Simulation summary

At the PBE level, ScCrB4 (space group Pmmm) shows a unit cell volume of 52.27 Å³ and a number of atoms in the cell of 6.

According to HSE06+D3(BJ), K3Ga3S3Te2Se (space group P31m) has a unit cell volume (12 atoms) of 319.0 Å³ and a volume per atom of 26.59 Å³.

At the PBE level, GeSi2N4 (space group P2_1/m) shows a unit-cell volume (14 atoms) of 157.9 Å³ and a volume per atom of 11.28 Å³.

At the r²SCAN level, Nb4Al4Si2C9 (space group P-3m1) shows a cell volume of 210.7 Å³ and a number of atoms in the cell of 19.

According to r²SCAN, Li3AuO2 (space group Ibam) has a volume of the unit cell (24 atoms) of 252.5 Å³.

According to PET-OMAD-S (machine-learned potential), Li4IBr3 (space group Pm-3m) has a volume of the unit cell of 171.6 Å³ and a number of formula units Z of 1.

According to PBEsol, ScAlN2 (space group Cmmm) has a volume of the unit cell of 204.0 Å³ and a number of formula units Z of 4.

At the r²SCAN level, Li3Nb6O11 (space group P-3m1) shows a cell volume of 232.8 Å³, a number of atoms in the cell of 20 and a volume per atom of 11.64 Å³.

According to r2SCAN+rVV10, TlLaS2 (space group R-3m) has a cell volume V (hexagonal axes, 12 atoms) of 345.8 Å³ and a volume per atom of 28.82 Å³.

At the RPBE level, Be2(BO3)(OH) (space group Pbca) shows a conventional cell volume of 568.3 Å³, a number of atoms in the cell of 64 and a volume per atom of 8.880 Å³.

At the r²SCAN level, Hf3ZrSn2 (space group P-4m2) shows a volume of the conventional unit cell of 134.9 Å³ and a number of formula units Z of 1.

According to PET-OMAD-S+D3(BJ) (machine-learned potential), ordered Al0.25Ga0.75SBr (space group Cm) has a volume of the conventional unit cell (24 atoms) of 566.6 Å³ and a volume per atom of 23.61 Å³.